Simulation summary

Q: What does PET-OMat-S (machine-learned potential) give for hafnium zirconium chromium nitride (Hf2ZrCrN4) (Pmmm, no. 47)?
A: The conventional cell volume is 89.62 Å³ and the number of atoms in the cell is 8.

Task: estimate the GGA-PBEsol result for cadmium mercury zinc selenide (CdHgZnSe3) (P3m1, no. 156).
Answer: conventional cell volume 158.3 Å³ and number of atoms in the cell 6

Task: estimate the r²SCAN result for WMo5Rh6 (Cmmm).
Answer: conventional cell volume (24 atoms) 348.2 Å³

Q: What does GGA-PBEsol give for TiTaB2 (Pmc21)?
A: The conventional cell volume is 85.84 Å³ and the number of formula units Z is 2.

Q: What does vdW-DF2 give for vanadium molybdenum germanide (V2MoGe6) (C222, no. 21)?
A: The conventional cell volume is 298.7 Å³, the number of atoms in the cell is 18 and the volume per atom is 16.60 Å³.

Task: estimate the r²SCAN result for CdIn2GeN4 (I-42m, no. 121).
Answer: conventional cell volume (16 atoms) 230.1 Å³

Task: estimate the MACE-MPA-0 (machine-learned potential) result for tetragonal SrCuO2.
Answer: conventional cell volume (Z = 1) 54.36 Å³ and volume per atom 13.59 Å³

Q: What does GGA-PBEsol give for vanadium silicide (VSi) (P213, no. 198)?
A: The conventional cell volume is 103.5 Å³ and the number of atoms in the cell is 8.

Task: estimate the r²SCAN result for the Mg-Ru-Al compound Mg2RuAl (F-43m, no. 216).
Answer: conventional cell volume (Z = 4) 251.7 Å³

Task: estimate the r²SCAN result for magnesium boron nitride (Mg3BN3) (P63/mmc, no. 194).
Answer: conventional cell volume 173.2 Å³ and number of atoms in the cell 14

Task: estimate the HSE result for barium tin iridium oxide (BaSnIr2O6) (P63/m, no. 176).
Answer: conventional cell volume 316.2 Å³ and number of formula units Z 2

Task: estimate the r²SCAN result for lithium strontium ruthenium oxide (LiSr2RuO6) (I4/m, no. 87).
Answer: conventional cell volume (20 atoms) 238.0 Å³

Q: What does r²SCAN give for the Ba-Sr-Ga compound BaSr2Ga4 (Immm, no. 71)?
A: The conventional cell volume (14 atoms) is 424.2 Å³.

Task: estimate the r²SCAN result for FeNi3Ge3As (Pm).
Answer: conventional cell volume 107.5 Å³ and number of formula units Z 1

Q: What does PET-OMat-S (machine-learned potential) give for palladium nickel silicide (PdNiSi2) (Pmn21, no. 31)?
A: The conventional cell volume is 109.1 Å³, the number of atoms in the cell is 8 and the volume per atom is 13.64 Å³.

Task: estimate the MACE-MPA-0 (machine-learned potential) result for the Ti-Mo-Al compound TiMo2Al (F-43m, no. 216).
Answer: conventional cell volume (16 atoms) 247.6 Å³ and volume per atom 15.48 Å³

Q: What does r²SCAN give for CuAs3O8 (C2/m)?
A: The conventional cell volume is 316.1 Å³ and the number of formula units Z is 2.

Task: estimate the r2SCAN+D3(BJ) result for antimony sulfoiodide (SbSI) (C2/m, no. 12).
Answer: conventional cell volume (Z = 4) 366.7 Å³ and volume per atom 30.56 Å³

Q: What does MACE-MPA-0 (machine-learned potential) give for zirconium germanate (ZrGeO4) (Cmmm, no. 65)?
A: The conventional cell volume (12 atoms) is 138.4 Å³.

Q: What does GGA-PBEsol give for sodium silver gold fluoride (Na3Ag2AuF6) (C2/m, no. 12)?
A: The conventional cell volume (Z = 2) is 359.3 Å³ and the volume per atom is 14.97 Å³.

Task: estimate the MACE-MPA-0 (machine-learned potential) result for lanthanum scandate (LaScO3) (P3m1, no. 156).
Answer: conventional cell volume (Z = 1) 71.29 Å³ and volume per atom 14.26 Å³

Q: What does GGA-PBE give for Ga2Al4AsPSb4 (P3m1, no. 156)?
A: The conventional cell volume is 328.1 Å³ and the number of formula units Z is 1.

Task: estimate the r2SCAN+SOC result for WSnS3Se (Imm2, no. 44).
Answer: conventional cell volume (Z = 4) 560.8 Å³ and volume per atom 23.36 Å³

Q: What does r²SCAN give for VMoC2 (P63/mmc)?
A: The conventional cell volume is 79.28 Å³ and the number of formula units Z is 2.